crystal & symmetry & case & method & remark & result & experiment \\
\hline
m-HfO$_{2}$ & - & $\mathrm{W_{Hf}}$-$\mathrm{O_{i}}$ pair & HSE06 & W_Hf–O_i(+2) is lower with its parts further apart & transition level (2+/0) above E$_{v}$ 1.74 eV; transition level (2+/0) below E$_{c}$ 3.95 eV & - \\
4H-ZnS & P6$_{3}$mc & $\mathrm{Fe_{Zn}}$, Wyckoff position 2a (0, 0, 0) & HSE06 & - & donor level (+/0) above E$_{v}$ 0.62 eV; donor level (+/0) below E$_{c}$ 2.79 eV; acceptor level (0/-) above E$_{v}$ 3.24 eV; acceptor level (0/-) below E$_{c}$ 0.16 eV & ZnS (phase not stated): defect level above the valence band = 2.01 eV (for Fe, donor (0/+), substitutional on cation site), defect level above the valence band = 1.75 eV (for Fe, single donor (0/+)) \\
beta-Tl$_{2}$TeO$_{3}$ & - & $\mathrm{Cr_{Te}}$ & HSE06 & - & double donor level (2+/+) above E$_{v}$ 0.95 eV; double donor level (2+/+) below E$_{c}$ 2.14 eV; double acceptor level (-/2-) above E$_{v}$ 2.25 eV; double acceptor level (-/2-) below E$_{c}$ 0.85 eV & - \\
beta-Si3N4 & P63/m & Mg on Si's site next to interstitial O & r2SCAN & the host may rearrange around Mg_Si–O_i(-4); Mg_Si–O_i(-4) may not be converged; Mg_Si–O_i can rearrange into a lower defect & transition level (2-/4-) above E$_{v}$ 2.76 eV & - \\
HgZn3Se4 & Pmn21 & Se on Zn's site, site 2a at 0 0.83 0.49 & HSE06 & - & double donor level (2+/+) above E$_{v}$ 0.24 eV; double donor level (2+/+) below E$_{c}$ 1.45 eV; donor level (+/0) above E$_{v}$ 0.44 eV; donor level (+/0) below E$_{c}$ 1.26 eV; transition level (0/2-) above E$_{v}$ 1.48 eV; transition level (0/2-) below E$_{c}$ 0.21 eV & - \\
luzonite-type In$_{0.25}$Ga$_{0.75}$P & P-43m & $\mathrm{P_{i}}$ & HSE06 & - & transition level (3+/+) above E$_{v}$ 0.17 eV; transition level (3+/+) below E$_{c}$ 1.87 eV; donor level (+/0) above E$_{v}$ 0.74 eV; donor level (+/0) below E$_{c}$ 1.30 eV; acceptor level (0/-) above E$_{v}$ 1.40 eV; acceptor level (0/-) below E$_{c}$ 0.65 eV & - \\
ordered Mg$_{0.5}$Cd$_{0.5}$Te & Pmc2$_{1}$ & $\mathrm{V_{Te}}$, Wyckoff position 2a (0, 0.16, 0.63) & HSE06 & further charges may be stable & transition level (2+/0) above E$_{v}$ 1.26 eV; transition level (2+/0) below E$_{c}$ 1.16 eV; transition level (0/2-) above E$_{v}$ 2.23 eV; transition level (0/2-) below E$_{c}$ 0.18 eV & - \\
ilmenite-type MgSnO$_{3}$ & R-3 & $\mathrm{Mg_{i}}$ & HSE06 & further charges may be stable & double donor level (2+/+) above E$_{v}$ 4.33 eV; double donor level (2+/+) below E$_{c}$ 0.18 eV; donor level (+/0) above E$_{v}$ 4.47 eV; donor level (+/0) below E$_{c}$ 0.04 eV & - \\
spinel Sn$_{3}$N$_{4}$ & Fd-3m & $\mathrm{O_{N}}$ & DD-RSH-CAM & - & donor level (+/0) above E$_{v}$ 1.66 eV; donor level (+/0) below E$_{c}$ 0.00 eV & - \\
Y2(CN2)3 & R-3c & interstitial Y & r²SCAN with HSE06 band edges & - & transition level (3+/+) above E$_{v}$ 2.89 eV; transition level (3+/+) below E$_{c}$ 2.34 eV; transition level (+/-) above E$_{v}$ 3.96 eV; transition level (+/-) below E$_{c}$ 1.27 eV; transition level (-/3-) above E$_{v}$ 4.55 eV; transition level (-/3-) below E$_{c}$ 0.68 eV & - \\
Si-I & - & $\mathrm{N_{i}}$ & r2SCAN & - & donor level (+/0) above E$_{v}$ 0.23 eV; acceptor level (0/-) above E$_{v}$ 0.58 eV & Si (Fd-3m): defect level below the conduction band = 0.142 eV (for N, donor, ion implanted at 625 C, possibly interstitial N) \\
CaAgP & P-62m & $\mathrm{Ca_{i}}$ & HSE06 & further charges may be stable & double donor level (2+/+) above E$_{v}$ 0.13 eV; double donor level (2+/+) below E$_{c}$ 0.03 eV; donor level (+/0) above E$_{v}$ 0.15 eV; donor level (+/0) below E$_{c}$ 0.00 eV & - \\
Mg$_{3}$WO$_{6}$ & R-3 & $\mathrm{Nb_{W}}$, Wyckoff position 3a (0, 0, 0) & DD-RSH-CAM & - & donor level (+/0) above E$_{v}$ 1.82 eV; donor level (+/0) below E$_{c}$ 4.52 eV; acceptor level (0/-) above E$_{v}$ 2.05 eV; acceptor level (0/-) below E$_{c}$ 4.28 eV & - \\
In$_{2}$MoO$_{4}$(TeO$_{3}$)$_{2}$ & P2$_{1}$/c & $\mathrm{H_{i}}$ & r²SCAN+rVV10 with HSE06 band edges & - & donor level (+/0) above E$_{v}$ 2.66 eV; donor level (+/0) below E$_{c}$ 1.26 eV; acceptor level (0/-) above E$_{v}$ 3.79 eV; acceptor level (0/-) below E$_{c}$ 0.13 eV & - \\
ordered GaAs$_{0.75}$P$_{0.25}$ & P-43m & $\mathrm{V_{As}}$ & r²SCAN with HSE06 band edges & - & triple acceptor level (2-/3-) above E$_{v}$ 1.57 eV; triple acceptor level (2-/3-) below E$_{c}$ 0.10 eV & - \\
Ba$_{4}$La$_{3}$F$_{17}$ & P1 & $\mathrm{H_{i}}$ & HSE06 & further charges may be stable & transition level (+/-) above E$_{v}$ 4.90 eV; transition level (+/-) below E$_{c}$ 3.38 eV & - \\